Calculated properties

1. SnCu3 (Pmmn): MACE-MPA-0 (machine-learned potential) volume of the unit cell 115.4 Å³, number of formula units Z 2
2. dolomite (MgCaC2O6): LDA volume of the unit cell (hexagonal axes, Z = 3) 305.7 Å³, volume per atom 10.19 Å³
3. FeZr6Se2 (P-62m): r2SCAN volume of the unit cell 175.3 Å³, number of atoms in the cell 9
4. Hg2BeTe3 (Cmc2_1): HSE06 volume of the unit cell (Z = 4) 724.2 Å³